Simulation summary

We ran DFT-PBE on tetragonal ordered Sn1.5Ge0.5C in No. 119 (uniaxial [110] strain of +2%) and found that its E(ε) − E(0) is 2.188 meV per atom and its uniaxial stress (+ tensile, − compressive) is 1.893 GPa.
When antifluorite sodium sulfide in No. 225 (ε_biax = +1% in the (001) plane) is calculated with DFT (LDA), the E(ε) − E(0) is 0.947 meV per atom and the direction-averaged in-plane stress σip (positive for tension) is 0.677 GPa.
We ran PET-OMat-S (machine-learned potential) on cubic BaF2 in Fm-3m (-3% biaxial strain in the (111) plane, other dimensions held) and found that its E(ε) − E(0) is 15.82 meV per atom and its direction-averaged in-plane stress σip (positive for tension) is -4.354 GPa.
We ran PET-OMat-S+D3(BJ) (machine-learned potential) on trigonal Ti2Sn2S7Se in No. 156 (+1.6% strain along [1-100], no Poisson relaxation) (remark: doubtful: the cells may differ in a second way, such as a distortion that only some of them made, so their differences needn't come from the stated change) and found that its E(ε) − E(0) is 2.094 meV per atom and its uniaxial stress (+ tensile, − compressive) is 1.951 GPa.
We ran PET-OMat-S (machine-learned potential) on Mg2Si in Fm-3m (+1.5% uniaxial strain along [001]) and found that its E(ε) − E(0) is 1.781 meV per atom and its uniaxial stress (+ tensile, − compressive) is 1.729 GPa.
When B3N2As in I-4m2 (+0.8% biaxial strain in the (001) plane) is calculated with DFT-PBE, the E(ε) − E(0) is 1.638 meV per atom and the direction-averaged in-plane stress σip (positive for tension) is 4.161 GPa.
When rhombohedral ordered Sc0.5In0.5N in No. 160 (uniaxial [11-20] strain of +0.75%) is calculated with DFT-PBE, the E(ε) − E(0) is 0.350 meV per atom and the uniaxial stress (+ tensile, − compressive) is 1.026 GPa.
When zinc-blende indium phosphide (ε_biax = -1.5% in the (111) plane) is calculated with DFT-PBE, the E(ε) − E(0) is 5.511 meV per atom and the direction-averaged in-plane stress σip (positive for tension) is -2.068 GPa.
When Pd in Fm-3m (+2.25% biaxial strain in the (001) plane, other dimensions held) is calculated with EAM (force field), the E(ε) − E(0) is 17.31 meV per atom and the direction-averaged in-plane stress σip (positive for tension) is 7.788 GPa.
We ran PET-OMAD-S (machine-learned potential) on antifluorite Li2S in Fm-3m (+4.5% shear strain between [110] and [001]) and found that its E(ε) − E(0) is 2.992 meV per atom and its tangential stress is 1.440 GPa.
We ran DFT-PBEsol on trigonal BeZnSeTe in No. 156 (+1.5% biaxial strain parallel to (0001), zero out-of-plane strain) and found that its E(ε) − E(0) is 4.326 meV per atom and its direction-averaged in-plane stress σip (positive for tension) is 2.113 GPa.
We ran PET-OMAD-S (machine-learned potential) on rutile zinc fluoride (ε_biax = +2% in the (001) plane) and found that its E(ε) − E(0) is 3.552 meV per atom and its direction-averaged in-plane stress σip (positive for tension) is 2.371 GPa.
We ran bond-order (force field) on sphalerite-type cadmium telluride (+1% biaxial strain parallel to (001), zero out-of-plane strain) and found that its E(ε) − E(0) is 1.698 meV per atom and its direction-averaged in-plane stress σip (positive for tension) is 0.782 GPa.
We ran MACE-MPA-0+D3(BJ) (machine-learned potential) on tetragonal CuAgAl2Se4 in No. 82 (+2% biaxial strain parallel to (001), zero out-of-plane strain) and found that its E(ε) − E(0) is 7.353 meV per atom and its direction-averaged in-plane stress σip (positive for tension) is 2.442 GPa.
We ran optB86b-vdW on tetragonal germanium dioxide (ε_biax = +3% in the (100) plane) and found that its E(ε) − E(0) is 19.20 meV per atom and its direction-averaged in-plane stress σip (positive for tension) is 10.98 GPa.
When zinc-blende boron phosphide (+2.4% strain along [111], no Poisson relaxation) is calculated with DFT-PBEsol, the E(ε) − E(0) is 8.299 meV per atom and the uniaxial stress (+ tensile, − compressive) is 9.460 GPa.